{"compound": "LiNi2Sn", "space_group": "Fm-3m", "method": "DFT-r2SCAN", "phonon energy at 50% accumulation of the 77 K electrical resistivity [meV]": 7.5}
{"compound": "Hf3Te2", "space_group": "I4/mmm", "method": "DFT-r2SCAN", "phonon energy at 50% accumulation of the 77 K electrical resistivity [meV]": 6.7}
{"compound": "LaIrGe3", "space_group": "I4mm", "method": "PBEsol with spin–orbit coupling", "phonon energy at 50% accumulation of the 77 K electrical resistivity [meV]": 12}